Simulation summary

We ran r2SCAN+rVV10 on CrNbTe₄ [P2/m] and found that its formation energy is -0.42 eV/atom.
When Cu₃GeBr₂F₆ [C2/m] is calculated with r2SCAN+U, the plasma energy is 0.82 eV, the Fermi-surface rms average of v_F is 1.46 ×10⁵ m/s, the ρλ is 113 ×10⁻¹⁶ Ω m², the ħω_p,min is 0.53 eV, the maximum plasma frequency is 1.02 eV and the figure of merit ρλ along the optimal transport axis is 78.3 ×10⁻¹⁶ Ω m².
We ran r2SCAN+SOC on C₁₂H₁₂Cu₂O₄S₄ [P2₁/c] and found that its spin splitting of the valence band is 0.00 meV, its VB spin-splitting coefficient α is 0.00 eV Å, its CB spin splitting is 0.00 meV and its conduction band spin splitting parameter α_c is 0.00 eV Å.
When a Zr(Sn) center in NiAs-type PtSn [P6₃/mmc] (sublattice concentration 1/16) is calculated with r2SCAN+D3(BJ)-ATM, the substitutional energy is -0.88 eV.
When TaWCN [Pmn2₁] is calculated with r2SCAN meta-GGA, the λ_e-ph is 0.296 and the electronic mean free path ℓ at room temperature is 8.767 nm.
We ran r2SCAN meta-GGA on Y₈C₃Se₄S [R3̄m] and found that its interband contribution to ε_2 at 0.5 eV is 9.4, its interband contribution to ε_2 at 0.75 eV is 2.9, its interband contribution to ε_2 at 1 eV is 1.4, its interband contribution to ε_2 at 1.25 eV is 1.0, its interband contribution to ε_2 at 1.5 eV is 0.98 and its interband contribution to ε_2 at 2 eV is 6.1.
As measured, La2S3 (Pnma) has a formation enthalpy of -1184.1 kJ/mol (rhomb, 298 K). We ran SCAN on La2S3 [Pnma] and found that its formation energy is -2.53 eV/atom.
We ran MVS on Zr4InBi [Cmmm] and found that its DOS within ~0.2 eV of E_F is 0.568 states/eV per atom.
When Y₂InGe [Amm2] (fixed La₂InGe cell) is calculated with r2SCAN meta-GGA, the ρ(300 K) is 63.9 micro-ohm cm.
We ran r2SCAN meta-GGA on CdMn₅Al₄As₄Se₆ [Pm] (remark: without scattering by spins) and found that its lattice thermal conductivity along the a axis at room temperature from the Boltzmann transport equation with r2SCAN is 3.98 W/mK, its lattice thermal conductivity along the b axis at room temperature (BTE, r2SCAN) is 8.54 W/mK, its lattice thermal conductivity κ_L in the c direction at room temperature from the phonon BTE with the r2SCAN functional is 5.74 W/mK, its isotropic average of the lattice thermal conductivity tensor at room temperature without isotopic disorder (phonon Boltzmann equation, r2SCAN meta-GGA) is 6.14 W/mK and its κ_L along the highest-κ direction at room temperature (r2SCAN, BTE) is 8.54 W/mK.
We ran r2SCAN+rVV10 with HSE06 band edges on a F(S) center in 2H-GaS and found that its 0–0 transition energy for hole capture starting from charge state 0 is 1.20 eV, its lattice relaxation energy for hole capture by the 0 charge state is 0.59 eV, its ⟨ħω⟩ (h⁺ capture, initial q = 0) is 24 meV, its Huang–Rhys factor (lower bound) for hole capture in the 0 charge state is 24.7, its classical hole capture barrier from the configuration coordinate diagram (initial charge 0) is 0.16 eV and its emission peak energy for radiative hole capture in charge state 0 is 0.61 eV.
When Li vacancy in Cs3LiTi7O16 [P1] is calculated with r2SCAN with HSE06 band edges (remark: further charges may be stable), the 300 K emission peak width (FWHM) for capture of a CBM electron by the 0 charge state is 0.75 eV.
When Pd₃Se₄ [R3̄m] is calculated with r2SCAN+rVV10, the plasma energy is 4.61 eV, the Fermi-surface rms average of v_F is 6.75 ×10⁵ m/s, the ρλ is 16.1 ×10⁻¹⁶ Ω m², the ħω_p,min is 3.43 eV, the maximum plasma frequency is 5.10 eV and the figure of merit ρλ along the optimal transport axis is 13.2 ×10⁻¹⁶ Ω m².
When Sc₆As₂S (001) [C2/m] (top layer As, then Sc and, on the other side, top layer Sc, then S) is calculated with r2SCAN meta-GGA, the average surface formation energy is 1.17 J m⁻² and the tensile surface stress averaged over both faces and all in-plane directions is 0.7 N/m.
When ordered YIn₀.₅Ga₁.₅ [Fmmm] is calculated with r2SCAN meta-GGA, the interband ε_2 averaged over 800–2500 nm is 11.
When MnZn₇ [Fm3̄m] is calculated with r2SCAN meta-GGA, the d ln μ/d ln V of the magnetic moment μ is 0.97 and the inverse volume compressibility is 90.9 GPa.
When Rh₇Pt₄Ga [P1̄] is calculated with r2SCAN meta-GGA, the Ga-site V_zz is 0.56 ×10²¹ V/m², the (V_xx − V_yy)/V_zz at the Ga site is 0.63, the magnitude of C_Q(Ga) is 2.33 MHz and the highest-frequency Ga NQR line is 1.24 MHz.
When IrInH₆ [C2] is calculated with HSE06 hybrid DFT, the theoretical bandgap energy is 3.48 eV.
When C₁₄H₁₄BrFO [P1] is calculated with r2SCAN+rVV10, the effective mass of electrons (19° from the normal to the a–c plane) is 3.9 m_0, the electron effective mass in a direction tilted 18 degrees from the c axis is 10 m_0 and the effective electron mass at 17° to the a* axis is 42 m_0.
When BaIrRhO6 [P312] is calculated with MN15-L, the DOS within ~0.2 eV of E_F is 0.339 states/eV per atom.
We ran r2SCAN meta-GGA on Zn2TiO4 [P4322] and found that its κ_L along the highest-κ direction at room temperature (r2SCAN, BTE) is 5.17 W/mK.
When Sn₃S₄ [R3̄m] is calculated with r2SCAN+SOC (remark: The undoped crystal's own electrons and holes change the coefficient by 10 μV/K or more up to 10²¹ per cm³ at 300 K, up to 10²¹ at 600 K and up to 10²¹ at 900 K, and the second set's often at heavier doping and lower temperature too. Those values hang on the overlap, and on giving electrons and holes the same relaxation time. r2SCAN can close a real gap. HSE06 gives these bands no gap), the undoped Seebeck coefficient at room temperature is 13 uV/K, the undoped Seebeck coefficient at 600 K is 10 uV/K and the undoped Seebeck coefficient at 900 K is 12 uV/K.
When holes in CaNb2O3(PO4)2 [C2/c] is calculated with HSE06+SOC, the Seebeck coefficient (1e+18 cm⁻³ doping, 900 K) is 804 uV/K, the Seebeck coefficient (1e+19 cm⁻³ doping, 900 K) is 606 uV/K, the Seebeck coefficient (1e+20 cm⁻³ doping, 900 K) is 408 uV/K and the Seebeck coefficient (1e+21 cm⁻³ doping, 900 K) is 218 uV/K.
When ordered Zr₀.₅Ti₀.₅Ir [P4/mmm] is calculated with r2SCAN meta-GGA, the resistivity–mean free path product along the worst axis is 11.7 ×10⁻¹⁶ Ω m² and the spin polarization P of the electric current is 4 %.